Formula	Space group	Case	Theory	Remark	Result
monoclinic NiPd₃Sn₆	P2₁/c, monoclinic	-	r2SCAN	-	convex hull distance ΔE_hull 82 meV per atom; E_coh per atom 3.91 eV atom⁻¹; Fermi-level density of states 0.38 per eV per atom; γ_band 9.0 mJ/(mol K²); crystal density 8.75 g/cm^3; formation enthalpy with spin-orbit coupling -0.257 eV atom⁻¹
hexagonal W₃VS₈	P6̄m2, hexagonal	-	PBEsol+DMFT	-	coefficient of the T-linear term in the electronic heat capacity 11.71 mJ/(mol K²)
Ca2Pt3Al4Ge	P-4m2	-	r2SCAN	-	convex hull distance ΔE_hull 89 meV per atom; E_coh per atom 4.87 eV atom⁻¹; Fermi-level density of states 0.42 per eV per atom; γ_band 9.9 mJ/(mol K²); crystal density 7.43 g/cm^3; formation enthalpy with spin-orbit coupling -0.907 eV atom⁻¹
orthorhombic La₃YV₄O₁₆	C222, orthorhombic	-	r2SCAN	-	C_V,m at 50 K 79 J/(mol K); C_V,m at 100 K 216 J/(mol K); C_V,m at 200 K 370 J/(mol K); C_V,m at 298 K 449 J/(mol K); C_V,m at 600 K 547 J/(mol K); C_V,m at 1000 K 578 J/(mol K)
Co2HfSi2	I4/mmm	+2.4% shear strain between [100] and [001]	PBEsol+DMFT	-	coefficient of the T-linear term in the electronic heat capacity 7.620 mJ/(mol K²)
triclinic Ag₆AuSb	P1̄, triclinic	-	r2SCAN	-	convex hull distance ΔE_hull 95 meV per atom; E_coh per atom 2.84 eV atom⁻¹; Fermi-level density of states 0.22 per eV per atom; γ_band 4.16 mJ/(mol K²); crystal density 10.62 g/cm^3; formation enthalpy with spin-orbit coupling 0.067 eV atom⁻¹
monoclinic Ba₅B₄O₁₀F₂	C2/c, monoclinic	-	r2SCAN	-	C_V,m at 50 K 109 J/(mol K); C_V,m at 100 K 218 J/(mol K); C_V,m at 200 K 317 J/(mol K); C_V,m at 298 K 374 J/(mol K); C_V,m at 600 K 458 J/(mol K); C_V,m at 1000 K 496 J/(mol K)
C15 Cr₂Zr	-	-	PBEsol+DMFT	-	coefficient of the T-linear term in the electronic heat capacity 4.863 mJ/(mol K²)
rhombohedral NaV₃Cl₈	R3̄m, rhombohedral	-	r2SCAN+U+rVV10	-	convex hull distance ΔE_hull 17 meV per atom; Fermi-level density of states 0.24 per eV per atom; γ_band 6.8 mJ/(mol K²); crystal density 2.85 g/cm^3
tetragonal Tb₅Ir₄Ge₁₀	P4/mbm, tetragonal	-	r2SCAN	4f levels left out	convex hull distance ΔE_hull 8 meV per atom; Fermi-level density of states 0.34 per eV per atom; γ_band 15.4 mJ/(mol K²); crystal density 10.44 g/cm^3; formation enthalpy with spin-orbit coupling -0.848 eV atom⁻¹
V2AlB2	Cmmm	on the lattice of Mn2AlB2	PBEsol+DMFT	-	coefficient of the T-linear term in the electronic heat capacity 18.900 mJ/(mol K²)
Ru5Ir	Cm	-	r2SCAN	-	convex hull distance ΔE_hull 6 meV per atom; E_coh per atom 6.47 eV atom⁻¹; Fermi-level density of states 0.76 per eV per atom; γ_band 10.68 mJ/(mol K²); crystal density 14.19 g/cm^3; formation enthalpy with spin-orbit coupling -0.034 eV atom⁻¹
Cu12Al3Ge	P4/mmm	-	r2SCAN	-	convex hull distance ΔE_hull 20 meV per atom; E_coh per atom 3.97 eV atom⁻¹; Fermi-level density of states 0.28 per eV per atom; γ_band 10.6 mJ/(mol K²); crystal density 7.83 g/cm^3
cubic Y₆Zn₂₃	Fm3̄m, cubic	-	r2SCAN	-	C_V,m at 50 K 252 J/(mol K); C_V,m at 100 K 522 J/(mol K); C_V,m at 200 K 664 J/(mol K); C_V,m at 298 K 696 J/(mol K); C_V,m at 600 K 716 J/(mol K); C_V,m at 1000 K 722 J/(mol K)
Ag2CuSbS4	I-42m	-	r2SCAN	-	vibrational contribution to the entropy at 50 K 59.2 J/(mol K); vibrational contribution to the entropy at 100 K 128.0 J/(mol K); vibrational contribution to the entropy at 200 K 232.8 J/(mol K); vibrational contribution to the entropy at 298 K 304.8 J/(mol K); vibrational contribution to the entropy at 600 K 439.2 J/(mol K); vibrational contribution to the entropy at 1000 K 540.0 J/(mol K)
rhombohedral RbBe₂(BO₃)F₂	R32, rhombohedral	-	r2SCAN	-	vibrational contribution to the entropy at 50 K 18.9 J/(mol K); vibrational contribution to the entropy at 100 K 51.3 J/(mol K); vibrational contribution to the entropy at 200 K 108.9 J/(mol K); vibrational contribution to the entropy at 298 K 158.4 J/(mol K); vibrational contribution to the entropy at 600 K 275.4 J/(mol K); vibrational contribution to the entropy at 1000 K 378.0 J/(mol K)